Computed values

[SCAN] LuY4LaO9 (Cm, no. 8) (remark: doubtful: it includes the strain energy of another functional's geometry): formation energy = -3.9 eV/atom
[SCAN+rVV10] Mn2YSi2 (I4/mmm, no. 139), Fe_Mn, sublattice concentration 1/10: density of states within about 0.4 eV of the Fermi level = 0.468 states/eV per atom, spin polarisation near the Fermi level = -26.76 %, net spin moment of the cell = 20.13 μB, largest spin moment on one atom = 2.363 μB
[r2SCAN] GdSi/AlGaAs2(001) Schottky junction: interface energy = -0.17 J/m²
[PBEsol+DMFT] TiSi3C4 (Cm, no. 8): largest lasting moment of a d shell in the paramagnet = 0.019 μB, largest instantaneous moment of a d shell = 1.441 μB
[r2SCAN] ordered ZnTe0.8Se0.2 (I-4, no. 82): calculated least direct gap = 1.75 eV
[r2SCAN with HSE06 band edges] Cd3ZnO4 (Pmn21), Cd vacancy, site 2a at 0 0.16 0 (remark: further charges may be stable): transition level above valence band (+2/-1) = 0.62 eV, transition level below conduction band (+2/-1) = 0.68 eV, transition level above valence band (-1/-2) = 0.91 eV, transition level below conduction band (-1/-2) = 0.39 eV
[r2SCAN] ZnKRbTe (F-43m, no. 216) (remark: without LO-TO splitting): highest zone-center phonon = 100 cm-1
[r2SCAN+SOC] ordered In0.25Ga0.75N (Cm, no. 8), hole transport: Seebeck coefficient at 900 K (doping 1e+18 per cm³) = 750 μV/K, Seebeck coefficient at 900 K (doping 1e+19 per cm³) = 553 μV/K, Seebeck coefficient at 900 K (doping 1e+20 per cm³) = 359 μV/K, Seebeck coefficient at 900 K (doping 1e+21 per cm³) = 188 μV/K